{"compound": "tetragonal RbBF4", "space_group": "I-4, #82", "method": "r²SCAN", "occupied Rb p-band center [eV]": -6.12}